[r2SCAN+rVV10] Sn₃PoS₈ (No. 166): electron effective mass = 0.46 electron masses
[r²SCAN] Cs₂BaCd₂O₄ (No. 12): electron effective mass = 0.43 electron masses
[r2SCAN+rVV10] PdTiSe₂ (No. 12): electron effective mass = 1.40 electron masses
[r²SCAN] Ba₂CdGa₂O₆ (No. 12): electron effective mass = 0.36 electron masses
[r2SCAN+rVV10] Sr5CaSb4 (C2/m): electron effective mass = 0.53 electron masses
[r2SCAN+rVV10] BeInAlS₄ (No. 82): electron effective mass = 0.29 electron masses
[AK13] SnSi₅ (No. 44) (remark: doubtful): electron effective mass = 0.33 electron masses
[AK13] Na₂Ca₂SbBi (No. 99): electron effective mass = 0.90 electron masses
[r²SCAN] Rb₂NaZn₂F₇ (No. 139): electron effective mass = 0.49 electron masses
[r2SCAN+rVV10] N₂O₄ (No. 14): electron effective mass = 5.10 electron masses
[r²SCAN] CaAl₄O₇ (No. 15): electron effective mass = 0.47 electron masses
[r2SCAN+rVV10] CaCd₃Cl₈ (No. 166): electron effective mass = 0.41 electron masses
[r2SCAN+rVV10] KLiPuBr5 (C2/c): electron effective mass = 21.00 electron masses
[TPSS] CuH (No. 186), +1.2% isotropic strain within the (0001) plane: electron effective mass = 0.18 electron masses
[r2SCAN+D3(BJ)-ATM] CdBeSSe (Pmn21): electron effective mass = 0.24 electron masses
[r²SCAN] Rb2TlCd2F7 (I4/mmm): electron effective mass = 0.63 electron masses